DFT results

r2SCAN gives BaMg2FeH8 [P-3m1] a mean on site force constant (Ba) of 83 N/m, a mean on site force constant (Mg) of 98 N/m, a mean on site force constant (Fe) of 516 N/m and a mean on site force constant (H) of 79 N/m. r2SCAN+U gives Bi2NiGeO6 [R3] a mean on site force constant (Bi) of 179 N/m, a mean on site force constant (Ni) of 186 N/m, a mean on site force constant (Ge) of 376 N/m and a mean on site force constant (O) of 176 N/m. r2SCAN predicts that AgNa$_{2}$P$_{2}$O$_{7}$ [No. 15] has a mean on site force constant (Na) of 55 N/m, a mean on site force constant (Ag) of 205 N/m, a mean on site force constant (P) of 975 N/m and a mean on site force constant (O) of 344 N/m. r2SCAN predicts that BiAg$_{2}$O$_{3}$ [No. 34] has a mean on site force constant (Ag) of 87 N/m, a mean on site force constant (Bi) of 260 N/m and a mean on site force constant (O) of 130 N/m. r2SCAN gives Cd$_{2}$MgS$_{3}$ [No. 36] a mean on site force constant (Mg) of 111 N/m, a mean on site force constant (Cd) of 95 N/m and a mean on site force constant (S) of 125 N/m. r2SCAN+rVV10 gives C2H12F6N2Si [Pnnm] a mean on site force constant (N) of 1000 N/m, a mean on site force constant (H) of 252 N/m, a mean on site force constant (Si) of 636 N/m, a mean on site force constant (C) of 876 N/m and a mean on site force constant (F) of 175 N/m. r2SCAN predicts that BaSbAsO6 [P312] has a mean on site force constant (Ba) of 90 N/m, a mean on site force constant (Sb) of 617 N/m, a mean on site force constant (As) of 544 N/m and a mean on site force constant (O) of 245 N/m. r2SCAN predicts that Al$_{10}$MgO$_{16}$ [No. 160] has a mean on site force constant (Mg) of 242 N/m, a mean on site force constant (Al) of 367 N/m and a mean on site force constant (O) of 298 N/m.